Computed values

TiSnSe₂ (P6₃/mmc, hexagonal) by r²SCAN → electric field gradient (EFG) Vzz at titanium nuclei -3.48 ×10²¹ V/m², Ti quadrupolar asymmetry parameter ηQ 0.00, Ti quadrupolar coupling constant CQ (absolute value) 20.8 MHz, highest zero-field quadrupole resonance frequency of the Ti nuclei 4.45 MHz, electric field gradient (EFG) Vzz at tin nuclei 11.5 ×10²¹ V/m², Sn quadrupolar asymmetry parameter ηQ 0.00